With r²SCAN, we obtain for orthorhombic CaPtSr2 [No. 62] a V_zz(Sr) of 3.58 ×10²¹ V/m², an EFG asymmetry (Sr) of 0.65, an unsigned quadrupole coupling constant (QCC) of Sr of 26.4 MHz, a highest nuclear quadrupole resonance frequency of strontium of 4.25 MHz, a V_zz(Ca) of -3.66 ×10²¹ V/m² and an EFG asymmetry (Ca) of 0.27.
Calculations on tetragonal ordered Hf0.5Ti0.5Ag [No. 99] with r²SCAN yield a V_zz(Hf) of 12.5 ×10²¹ V/m², an EFG asymmetry (Hf) of 0.00, an unsigned quadrupole coupling constant (QCC) of Hf of 1018 MHz, a highest nuclear quadrupole resonance frequency of hafnium of 218 MHz, a V_zz(Ti) of 2.48 ×10²¹ V/m² and an EFG asymmetry (Ti) of 0.00.
Calculations on monoclinic Ag2AuF6 [No. 14] with r²SCAN yield a V_zz(Ag) of 9.09 ×10²¹ V/m².
Calculations on orthorhombic Al2Ga7Y3 [No. 65] with r²SCAN yield a V_zz(Al) of -0.18 ×10²¹ V/m², an EFG asymmetry (Al) of 0.15, an unsigned quadrupole coupling constant (QCC) of Al of 0.629 MHz and a highest nuclear quadrupole resonance frequency of aluminum of 0.188 MHz.